Calculated properties

According to RPA@r2SCAN, BaCaSi4 (P6/mmm) (1/1 SL) has a heat of formation of -0.28 eV/atom.